Crystal  Space group  System  Theory  Remark  Surface energy γ [J/m²]
(110) B2 LuIr surface  -  -  r2SCAN  -  1.82
LiPt3P  P-62m  (21-31) surface, another cut  r2SCAN  -  1.19
(010) Ho<sub>3</sub>Ir<sub>3</sub>Ga<sub>8</sub> surface  Immm  -  r2SCAN  -  1.44
(100) La<sub>2</sub>NiI surface  Pnma  -  r2SCAN+rVV10  -  0.41
PdTeSe  P21/c  (010) surface, 12.8 Å film  r2SCAN  doubtful: it includes the strain energy of another functional's geometry  0.39
(11-20) AgAl<sub>3</sub> surface  P-6m2  slab thickness = 10.1 Å  PET-MAD-S 1.6 (machine-learned potential)  -  1.04
(001) KNaRu<sub>2</sub>As<sub>2</sub> surface  P4mm  -  r2SCAN+rVV10  -  0.22
(11-20) TlBiS<sub>2</sub> surface  R-3m  slab thickness = 4.1 Å  PBEsol  -  0.26
(20-21) LaIr<sub>3</sub>Ga<sub>2</sub> surface  P6/mmm  -  r2SCAN  -  1.66
KIr2P2  I4/mmm  (001) surface  r2SCAN+rVV10  -  0.52
CdCu₄Ho(1 1 1) slab  F-43m  -  r2SCAN  -  1.51
(11-20) HfMoN<sub>2</sub> surface  P-6m2  slab thickness = 5.5 Å  PBE  -  0.96